First-principles data

formula  symmetry  system  method  remark  result
monoclinic InGaAlN₃  No. 8  silicon on the indium site (SiIn) (site 1 of 2), 1 of 6 replaced  PET-OMat-S (machine-learned potential)  -  substitution energy -2.37 eV
tetragonal ordered Sc₀.₂₅Ga₀.₂₅Al₀.₅N  No. 99  +2% strain applied along the [001] axis  PBEsol  -  transverse speed of sound in a polycrystal 5.773 km/s; elastic Debye temperature 896.0 K
HgZn2Te3  I-4m2  -  HSE06@PBE  -  calculated smallest direct gap 1.296 eV
monoclinic Co₂CrO₆  No. 12  -  r2SCAN  -  largest atomic moment 1.67 μB; magnetisation 0.00 T; size of the spin polarisation at Fermi level 100 %; lead of parallel spins over the best other order 33 meV per magnetic atom
Cd(OH)F·2H2O  Cm  -  HSE06  -  calculated least direct gap 4.71 eV
NaCuTe  P-43m  -  r2SCAN  -  density 4.37 g/cm³; energy above competing phases 236 meV/atom; cohesive energy 2.79 eV/atom
trigonal TiW₂  No. 164  -  PBE  -  volume 16.0 Å³/atom
rhombohedral GeSb₂STe₃  No. 160  sheet, 1L nanosheet  rev-vdW-DF2  -  cleavage energy 0.42 J/m2
HfZrO4  Cmmm  -  PBE  -  calculated widest gap near the Fermi level 3.632 eV; calculated gap between filled and empty levels 3.632 eV
tetragonal In₂AlAs₃  No. 119  fixed In₂AlP₃ cell  HSE06@PBE  -  calculated band gap 1.74 eV
monoclinic ordered Hg₀.₁₂₅Zn₀.₈₇₅Se₀.₈₇₅S₀.₁₂₅  No. 6  -  PBE  -  density 5.379 g/cm³; mean distance to the nearest neighbour 2.466 Å; lattice constant a 7.059 Å; lattice constant b 4.062 Å; lattice constant c 13.38 Å; β of the conventional cell 90.02 °
Ga2AsSb at −1.2% strain  -  -  VASP (mBJ)  -  radiative coefficient B 0.602 10⁻¹⁰ cm³/s; log10 of the direct electron Auger coefficient Cn -31.28 cm⁶/s; height of the lowest X or L valley 0.0374 eV
orthorhombic Cd₂ZnSeTe₂  No. 44  vanadium on the zinc site, 1 of 5 replaced  PBEsol  doubtful: the moment doesn't fit the electron count, so bands are partly filled on this k-mesh  calculated widest gap near the Fermi level 0.266 eV; calculated gap between filled and empty levels 0.000 eV
tetragonal RbKO  No. 129  -  HSE06  -  calculated least direct gap 3.21 eV
BaHg2Tl6  P-31m  wavelength: 633, thickness: 10  r2SCAN  -  yellowness b* 1; chroma C* 2; share of sunlight that a flat surface absorbs 23 %; transmittance of daylight through a film 10 nm thick 26 %; width of the hyperbolic range of photon energy 0.00 eV; contrast of the reflectance between polarisations at 633 nm 2 points
CsGeF3  R3m  -  r2SCAN  -  magnetic moment 0.00 μB/atom